Computed values

When La2RhPdZn intermetallic (space group P21/m) is calculated with DFT-r2SCAN, the ρλ product along the least favorable axis is 29.8 ×10⁻¹⁶ Ω m². When ZrCrIn5 intermetallic (space group P4/mmm) is calculated with DFT-r2SCAN, the ρλ product along the least favorable axis is 53.1 ×10⁻¹⁶ Ω m². When TiNi14Cu (space group P4/mmm) is calculated with DFT-r2SCAN, the ρλ product along the least favorable axis is 12.9 ×10⁻¹⁶ Ω m² and the transport spin polarization Pt is 41 %. When Sr2Pt4Sb3As (space group P-4m2) is calculated with DFT-r2SCAN, the ρλ product along the least favorable axis is 42.6 ×10⁻¹⁶ Ω m². When PuNi3-type PrNi3 is calculated with DFT-r2SCAN, the ρλ product along the least favorable axis is 19.4 ×10⁻¹⁶ Ω m² and the transport spin polarization Pt is 19 %. We ran DFT-r2SCAN on Ti2RhPdCu2Al2 (space group P-4m2) and found that its ρλ product along the least favorable axis is 15.4 ×10⁻¹⁶ Ω m². We ran DFT-r2SCAN on Sc4AsSe3 (space group I4/mmm) and found that its ρλ product along the least favorable axis is 38.6 ×10⁻¹⁶ Ω m². When Y2Co2Cu intermetallic (space group Immm) is calculated with DFT-r2SCAN, the ρλ product along the least favorable axis is 39.2 ×10⁻¹⁶ Ω m². We ran DFT-r2SCAN on Y2Ir3Zn intermetallic (space group R-3m) and found that its ρλ product along the least favorable axis is 15.2 ×10⁻¹⁶ Ω m². When Y5Cu3 intermetallic (space group P4/mmm) is calculated with DFT-r2SCAN, the ρλ product along the least favorable axis is 36.7 ×10⁻¹⁶ Ω m². When Pr5Ga3 intermetallic (space group P4/ncc) is calculated with DFT-r2SCAN, the ρλ product along the least favorable axis is 55.8 ×10⁻¹⁶ Ω m² and the transport spin polarization Pt is 13 %. When the iron cobalt platinum nitride Fe2CoPtN (space group P4/mmm) is calculated with DFT-r2SCAN, the ρλ product along the least favorable axis is 15.3 ×10⁻¹⁶ Ω m² and the transport spin polarization Pt is -9 %. When the lanthanum tin germanide La6SnGe2 (space group Immm) is calculated with DFT-r2SCAN, the ρλ product along the least favorable axis is 60.2 ×10⁻¹⁶ Ω m² and the transport spin polarization Pt is 6 %. We ran DFT-r2SCAN on the zirconium palladium copper silicide ZrPdCuSi2 (space group I-4m2) and found that its ρλ product along the least favorable axis is 17.9 ×10⁻¹⁶ Ω m². We ran DFT-r2SCAN on the platinum germanide Pt2Ge (space group P4/nmm) and found that its ρλ product along the least favorable axis is 51.3 ×10⁻¹⁶ Ω m². We ran DFT-r2SCAN on BiAlSbO6 (space group P-31c) and found that its ρλ product along the least favorable axis is 32.6 ×10⁻¹⁶ Ω m². We ran DFT-r2SCAN on the lithium cerium germanide LiCeGe2 (space group Pnma) and found that its ρλ product along the least favorable axis is 80.8 ×10⁻¹⁶ Ω m² and its transport spin polarization Pt is -25 %. We ran DFT-r2SCAN on Y5Fe2Au (space group I4/mcm) and found that its ρλ product along the least favorable axis is 41.3 ×10⁻¹⁶ Ω m² and its transport spin polarization Pt is 26 %. We ran DFT-r2SCAN on RuPt (space group R-3m) and found that its ρλ product along the least favorable axis is 14.5 ×10⁻¹⁶ Ω m². We ran DFT-r2SCAN on VFe14Co intermetallic (space group Cmmm) and found that its ρλ product along the least favorable axis is 11.9 ×10⁻¹⁶ Ω m² and its transport spin polarization Pt is 33 %. We ran DFT-r2SCAN on Mg3AgIn4 (space group C2/m) and found that its ρλ product along the least favorable axis is 13.2 ×10⁻¹⁶ Ω m². We ran DFT-r2SCAN on Ca3Au2Sn2 intermetallic (space group C2/m) and found that its ρλ product along the least favorable axis is 68.6 ×10⁻¹⁶ Ω m². We ran r2SCAN+rVV10 on Ni5GeTe2 (space group I4/mmm) and found that its ρλ product along the least favorable axis is 146 ×10⁻¹⁶ Ω m². We ran DFT-r2SCAN on Sc8Fe2Al (space group C2/m) and found that its ρλ product along the least favorable axis is 48.6 ×10⁻¹⁶ Ω m².